Simulation summary

| compound | space group | system | method | remark | result |
|---|---|---|---|---|---|
| monoclinic PbSnBa2O6 | #12 | - | PBEsol+D3(BJ) | - | calculated band gap E_g 0.47 eV |
| hexagonal Zr2Se | #194 | (11-20) plane strained biaxially by +1.5%, remaining dimensions unchanged | PET-MAD-S 1.6 (machine-learned potential) | - | softest optical mode frequency at q = 0 (negative if unstable) 67.33 1/cm |
| K2CdZr3S8 | R3m | - | r2SCAN+rVV10 | - | energy separation between the two highest valence bands 0.48 eV |
| rhombohedral GaCoBa2 | #160 | at the lattice parameters of Ba2PtGa | SevenNet-l3i5 (machine-learned potential) | - | softest optical mode frequency at q = 0 (negative if unstable) 37.19 1/cm |
| hexagonal Nb3PSe3 | #176 | - | r2SCAN | - | plasma energy 2.02 eV; v_F,rms 2.72 ×10⁵ m/s; λ × ρ_0 34.9 ×10⁻¹⁶ Ω m²; lowest plasma frequency ω_p 1.62 eV; highest plasma frequency ω_p in any direction 2.64 eV; resistivity–mean free path product along the best axis 21.4 ×10⁻¹⁶ Ω m² |
| tetragonal Sn2ZnMgAs4(101) slab | #82 | a half-occupied layer of As termination above Zn, As and Sn and, on the other side, a half-occupied layer of As termination above Mg | r2SCAN+rVV10 | - | mean surface excess energy per unit area 0.86 J m-2; isotropic part of the mean tensile surface stress 1.8 N/m |
| monoclinic BeZnSe2 | #8 | - | r2SCAN | - | Pugh ratio (K/G) 1.76; longitudinal sound velocity v_L 5.09 km s⁻¹; S-wave velocity V_S 2.89 km s⁻¹; average sound velocity 3.22 km s⁻¹; T_D 354 K; glass limit of κ_lat 0.83 W/mK |
| Sr3CuMnO6 | C2/c | - | r2SCAN+U and HSE06 | - | clamped-ion dielectric permittivity ε(∞) 4.25; ionic contribution to the dielectric constant 8.31; refr. index 2.06; linear birefringence 0.201; sub-gap reflectivity R 0.120; electronic contribution to the polarizability 18.0 Å³ per formula unit |
| cubic Ba2FeNbO6 (barium iron niobate) | #225 | - | PBEsol | - | calculated band gap E_g 0.00 eV |
| cubic AlY3N | #221 | - | r2SCAN | - | partial DOS of Y 4d states at E_F per eV and Y atom 0.63; partial DOS of Al 3p states at E_F per eV and Al atom 0.012; partial DOS of N 2p states at E_F per eV and N atom 0.026 |
| Al2Zr2Se3S3 | Pm | - | PBEsol | - | B_0 55 GPa |
| cubic NiCaSi | #198 | - | r2SCAN | - | perceptual lightness L* 80; CIELAB a* -1; colour coordinate b* 0.00; C* (CIELAB color) 2 |
| HfTiZnIn | P4mm | - | HSE03 | - | softest optical mode frequency at q = 0 (negative if unstable) 95.67 1/cm |
| Rb3PaNp2Se6 | C2/m | - | r2SCAN+rVV10 | - | ΔH_f -1.71 eV per atom |
| orthorhombic YTeS | #71 | - | r2SCAN+rVV10 | - | principal EFG component V_zz at the Y site -3.09 ×10²¹ V/m²; Y-site field-gradient asymmetry parameter 0.17; principal EFG component V_zz at the Te site 63.9 ×10²¹ V/m²; Te-site field-gradient asymmetry parameter 0.22; principal EFG component V_zz at the S site 2.07 ×10²¹ V/m²; S-site field-gradient asymmetry parameter 0.75 |
| hexagonal RhTi3C2 | #194 | - | r2SCAN | - | shear modulus G 95.9 GPa; Young's modulus of elasticity 251 GPa; Poisson's ratio (μ) 0.31; crystallographic density D_x 6.32 g/cc; hydrostatic bulk modulus 221 GPa; Ranganathan–Ostoja-Starzewski anisotropy index 1.1 |
| hexagonal Mo3Zn2O8 | #186 | temperature: 600 K | r2SCAN+U | - | phonon frequency below which 50% of the heat is carried 70 1/cm; phonon frequency below which 90% of the heat is carried 135 1/cm |
| HP2-silicon disulfide | #14 | neutral silicon vacancy defect, Wyckoff position 4e at (0.37, 0.13, 0.0), Si-rich limit | r2SCAN | - | formation energy 4.10 eV |
| Hf0.57Ti0.23La0.2O1.9 glass | - | - | r2SCAN+rVV10 | a learned potential made the glass; this method failed its lab check; its conductivities tend to be low | κ_AF(600 K) 0.947 W/mK |
| monoclinic hafnium oxide | - | defect pair of a barium substitutional on hafnium and a scandium substitutional on hafnium | r2SCAN | the host may rearrange around Ba_Hf–Sc_Hf(0); the host may rearrange around Ba_Hf–Sc_Hf(-1) | trap level E_t − E_v (1-/0) 0.25 eV |
| cubic IrBiRa2O6 | #225 | - | r2SCAN | - | cell volume per atom 15.8 Å3/atom |
| triclinic Sn3P4O14 | #2 | - | HSE06 | - | calculated smallest direct band-gap energy E_g,dir 4.75 eV; calculated band gap with SOC 4.56 eV; calculated minimum direct band gap with spin-orbit coupling 4.75 eV |
| CuPd(110) on WB(112) (α-MoB structure) | - | - | r2SCAN+rVV10 | - | work of separation W_sep 3.95 J m-2; adhesion energy W_ad (capped at twice the metal's surface energy) 3.90 J m-2; angle of contact 0 deg; metal–substrate distance 1.69 angstrom |
| KNa5As2 | Immm | - | HSE06 | - | cell volume per atom 31.1 Å3/atom |